formula & case & theory & remark & result \\
\hline
LaCd(110)/CaZrO3(010) interface, fit 2 & - & r²SCAN+rVV10 with HSE06 band edges & this method failed a lab check: a barrier's change between two metals on one substrate & n-type barrier height 1.01 eV; p-type barrier height 4.62 eV \\
Ga0.9Si0.1O1.55/4H-SiC interface & - & r²SCAN with hybrid band edges & a learned potential made the glass; this method failed a lab check: barrier for electrons & electron tunneling barrier -0.673 eV \\
Ni5Ga3 contact to β-Ga2O3(001) & - & r²SCAN with HSE06 band edges & this method failed its lab check & n-type barrier height 0.92 eV; p-type barrier height 3.27 eV \\
ZrRh3 contact to 4H-SiC(0001) & - & r²SCAN with HSE06 band edges & this method failed its lab check & n-type barrier height 1.28 eV; p-type barrier height 1.86 eV \\
P63/mmc Hf(0001) on Cm AlGa3N4(010) [wurtzite (11-20)] & - & r²SCAN+rVV10 with HSE06 band edges & this method failed a lab check: a barrier's change between two metals on one substrate & n-type barrier height 0.88 eV; p-type barrier height 2.85 eV \\
Cu2As contact to GaAs(110) & - & r²SCAN with HSE06 band edges & this method failed its lab check & n-type barrier height 0.78 eV; p-type barrier height 0.44 eV \\
B0.8Ti0.2O1.16N0.29/GaN interface & - & r²SCAN with hybrid band edges & a learned potential made the glass; this method failed a lab check: barrier for electrons & electron tunneling barrier 2.255 eV \\
Im-3m V(100) on I4/mmm Ba2SnO4(001) & - & r²SCAN+rVV10 with HSE06 band edges & this method failed a lab check: a barrier's change between two metals on one substrate & n-type barrier height 0.0873 eV; p-type barrier height 4.33 eV \\
hexagonal NbN(10-10)/BaZrO3(100) interface & - & r²SCAN+rVV10 with HSE06 band edges & this method failed a lab check: a barrier's change between two metals on one substrate & n-type barrier height 2.01 eV; p-type barrier height 2.67 eV \\
VPt2 contact to ZnO(0001) & - & r²SCAN with HSE06 band edges & this method failed its lab check & n-type barrier height -0.08 eV; p-type barrier height 2.58 eV \\
AuGa on 4H-SiC(0001) & - & r²SCAN with HSE06 band edges & this method failed its lab check & n-type barrier height 1.41 eV; p-type barrier height 1.72 eV \\
amorphous Zr0.9Ta0.1O2.05 on AlGaAs2 & - & r²SCAN with hybrid band edges & a learned potential made the glass; this method failed its lab check & electron tunneling barrier 0.723 eV; hole tunneling barrier 2.984 eV \\
NiSi contact to Si(001), with segregated Be & - & r²SCAN with HSE06 band edges & this method failed its lab check & n-type barrier height 0.58 eV; p-type barrier height 0.54 eV \\
Ni5Ga3 contact to Ge(001) & - & r²SCAN with HSE06 band edges & this method failed its lab check & n-type barrier height 0.55 eV; p-type barrier height 0.10 eV \\
Pt(311) contact on GaN(10-10) with N replaced by Sb at the interface & 2.02×10¹⁴ cm⁻² & HSE06 hybrid DFT & a nearly equal site gives another shift; a lone dopant may differ; an idealized interface; the same calculation in r2SCAN failed its lab check on Si and Ge & Schottky barrier height for electrons 0.88 eV; φB,p 2.31 eV \\
Pm-3m MgPd(100) on I41/a BaMoO4(001) & - & r²SCAN+rVV10 with HSE06 band edges & this method failed a lab check: a barrier's change between two metals on one substrate & n-type barrier height 0.45 eV; p-type barrier height 5.08 eV \\
ZrSi2(001)/CaP(10-10) interface & - & r²SCAN+rVV10 with HSE06 band edges & this method failed a lab check: a barrier's change between two metals on one substrate & n-type barrier height 0.229 eV; p-type barrier height 0.797 eV \\
Pt3Zn contact to GaN(0001) & - & r²SCAN with HSE06 band edges & this method failed its lab check & n-type barrier height 1.46 eV; p-type barrier height 1.69 eV \\
Al(110)/Li2S(111) interface & - & r²SCAN+rVV10 with HSE06 band edges & this method failed a lab check: a barrier's change between two metals on one substrate & n-type barrier height 1.99 eV; p-type barrier height 2.34 eV \\
ScNi contact to c-BN(001) & - & r²SCAN with HSE06 band edges & this method failed its lab check & n-type barrier height 3.48 eV; p-type barrier height 2.31 eV \\
CuPd(110) on SiO2(0001) (quartz type) & - & r²SCAN+rVV10 with HSE06 band edges & - & n-type barrier height 2.59 eV \\
Co2B(110)/BaAl2Te4(100) interface & - & r²SCAN+rVV10 with HSE06 band edges & this method failed a lab check: a barrier's change between two metals on one substrate & n-type barrier height 0.0101 eV; p-type barrier height 2.00 eV \\
Pt(001) on pseudobrookite-structured Ta3N5(110) & - & r²SCAN+rVV10 with HSE06 band edges & - & n-type barrier height 0.93 eV \\
monolayer WS2 on CuZn(110) & - & r²SCAN+rVV10 with HSE06 band edges & this method failed a lab check: a barrier's change between two contacts, against spectra & n-type barrier height 0.533 eV; p-type barrier height 1.534 eV \\